Computed values

compound	symmetry	system	functional	result
Sc3HfGeSi7	Pmm2	-	r²SCAN	magnitude of the Ge quadrupole coupling constant 43.4 MHz; highest pure quadrupole resonance frequency of germanium 6.93 MHz
(210) Ba4TiAs4 surface	P-43n	outermost layer BaAs (out of Ba5As), subsurface Ba4As (out of Ba5As), BaAs, BaAs5, Ti, Ba5As (out of Ba5As2) and Ba2As5 and, on the other side, outermost layer As (out of Ba5As2), subsurface Ba, As, Ba (out of Ba5As), Ti, 4 Ba (out of Ba5As) and As	r2SCAN+rVV10	average surface energy 0.80 J m⁻²; offset of occupied surface levels above the VB edge 0.46 eV; onset of empty surface states below the bulk CB edge 0.70 eV; mean tensile surface stress τ (in-plane average) 0.3 N/m
RbTlS5	Cm	-	DD-PBE0	calculated energy band gap 2.83 eV
D03 Fe3Ga	-	As_{Fe} (next to 4 Fe and 4 Ga), sublattice concentration 1/24	PBEsol+DMFT	largest persistent d-electron local moment in the paramagnet 2.352 μ_B; maximum equal-time d-shell moment 2.627 μ_B
SrMg2(PO4)2	P-3	-	r²SCAN	electron-phonon contribution to the band gap temperature coefficient at 300 K (fixed lattice) -1.81 meV/K; fixed-lattice el-ph contribution to ΔE_g(ZPR) -852 meV; electron-phonon renormalization of the band gap at 300 K (fixed lattice) -1213 meV
C14H24N6O12S2Zn	P-1	-	HSE	calculated direct gap E_g^dir 3.22 eV; calculated E_g (with SOC) 3.12 eV
VNi14Ga	P4/mmm	-	r2SCAN + SOC	m_L(V) with spins along the c direction -0.014 μ_B; orbital magnetic moment of vanadium with spins along the a axis -0.007 μ_B
BaAu2GeSe2S2	C2	at T = 600 K	r2SCAN+rVV10	phonon frequency below which 50% of the heat is carried for a grain size of 100 nm 28 cm^-1; phonon frequency below which 90% of the heat is carried for a grain size of 100 nm 67 cm^-1